Calculated properties

Q: What does r2SCAN give for RbPtTl (No. 11)?
A: The unit cell volume (6 atoms) is 196.3 Å³ and the volume per atom is 32.72 Å³.

Task: estimate the r²SCAN+rVV10 result for LaYMn$_2$As$_2$Te$_2$ (No. 25).
Answer: cell volume (Z = 1) 209.8 Å³

Q: What does r2SCAN give for HfPtGe (Pnma)?
A: The unit-cell volume (Z = 4) is 201.1 Å³.

Q: What does WC give for TiNi$_6$Si (No. 123)?
A: The volume of the unit cell (8 atoms) is 87.06 Å³.

Task: estimate the PET-OMat-S (machine-learned potential) result for Co2Ni3Pt5Cu6 (P1).
Answer: unit cell volume (Z = 1) 205.5 Å³

Q: What does optPBE-vdW give for TaCu$_2$ (No. 139)?
A: The unit cell volume is 85.63 Å³ and the number of atoms in the cell is 6.

Q: What does r2SCAN give for TiFeCo4Si2 (P4/mmm)?
A: The unit cell volume is 90.64 Å³ and the number of formula units Z is 1.

Q: What does r2SCAN give for Ti$_3$InB$_4$ (No. 187)?
A: The volume of the unit cell is 89.76 Å³ and the number of formula units Z is 1.

Q: What does r2SCAN give for Ba$_2$Pd$_3$CuGe$_4$ (No. 115)?
A: The unit cell volume is 208.9 Å³, the number of formula units Z is 1 and the volume per atom is 20.89 Å³.

Q: What does r²SCAN+D3(BJ) give for C$_{10}$H$_8$ClP$_3$ (No. 2)?
A: The cell volume V (Z = 2) is 570.4 Å³ and the volume per atom is 12.96 Å³.

Q: What does r²SCAN+D3(BJ) give for ZrSn$_3$S$_5$Te$_3$ (No. 156)?
A: The unit cell volume (12 atoms) is 315.3 Å³.

Q: What does r2SCAN give for Nb$_2$CP (No. 194)?
A: The unit cell volume is 109.3 Å³ and the number of formula units Z is 2.